| Crystal | Symmetry | Case | Functional | Result |
|---|---|---|---|---|
| Ca2PdSn2 | C2/m | - | DFT-r2SCAN | energy of formation -0.8 eV/atom |
| TaNb6Mo2 | C2/m | - | DFT-r2SCAN | states at Fermi level with spin-orbit coupling 1.02 per eV per atom |
| PdGeSe4 | P2/m | +1% (100) biaxial strain | DFT (LDA) | density of states within about 0.2 eV of the Fermi level 0.245 states/eV per atom |
| dolomite-type SrSnB2O6 | - | - | DFT-r2SCAN | field gradient Vzz (B) 2.76 ×10²¹ V/m²; field gradient's asymmetry (B) 0.00; quadrupole coupling size (B) 2.71 MHz; highest NQR line (B) 1.35 MHz; field gradient Vzz (O) 7.68 ×10²¹ V/m²; field gradient's asymmetry (O) 0.95 |
| hexagonal K2SiF6 | P63mc | - | DFT-r2SCAN | nearest neighbours (Si–F) 1.69 Å; nearest neighbours (K–F) 2.78 Å |
| Ba2GeSb4S10 | P42/mbc | temp. 300 K | r²SCAN+rVV10 | median free path (heat carriers) 20 nm; median speed (heat carriers) 1.8 km/s; median lifetime (heat carriers) 11 ps |
| LaAgOTe | P4/nmm | - | DFT-HSE06 | calculated band gap 2.4 eV |
| Cs3NaSe2 | Ibam | - | r²SCAN+rVV10 shifted to the HSE06 gap | refractive index at 589 nm (along a) 2.11; refractive index at 589 nm (along b) 2.06; refractive index at 589 nm (along c) 2.04 |
| Pd(NO3)2 | P21/c | - | r²SCAN+rVV10 | rms displacement along one axis at 298 K (Pd) 0.109 Å; rms displacement along one axis at 298 K (N) 0.115 Å; rms displacement along one axis at 298 K (O) 0.135 Å |
| ordered Ba0.25Ca0.75Au | P4/mmm | - | DFT-r2SCAN | colour CIELAB (L*) 66; colour CIELAB (a*) 20; colour CIELAB (b*) 3; colour CIELAB (C*) 20 |
| CdK2O2 | P21/c | O self-interstitial (O_i) | DFT-r2SCAN | binding energy of one added O atom 1.23 eV; volume that one added O atom takes up 7.7 Å³; change of the cell's net moment with one O atom added 0.00 μB |
| Si2Te | - | neutral Si-on-Te antisite in a sheet, 24-atom cell | DFT-r2SCAN | height between the outermost atoms 7.238 Å; mean outward shift of the defect site's first shell of neighbours -0.125 Å; largest shift of a host atom 0.683 Å |
| TiCrAgS4 | I212121 | - | r²SCAN shifted to the HSE06 gap | refractive index at 589 nm (along a) 3.22; refractive index at 589 nm (along b) 3.12; refractive index at 589 nm (along c) 3.36 |
| FeLiGeO4 | Imma | - | r²SCAN+U | energy of formation -1.9 eV/atom |
| R-3c AlF3 (10-14) deposited on P42/mnm SnO2 (110), fit 3 | - | - | r²SCAN+rVV10 | work of separation 1.70 J/m²; shortest distance across 1.84 Å; interface dipole 2.10 eV |
| ZnCu2LaCaSrSi3 | C2/m | (132) face | DFT-r2SCAN | work function 3.5 eV |